DFT results

r2SCAN run on Li2ZnPtTi2O8 [P212121], (010) surface, on: cation (remark: with the H2O split) finished: cation-site H2O adsorption energy = -1.48 eV, H2O adsorption energy minus NH3 adsorption energy on a metal/metalloid cation = 0.40 eV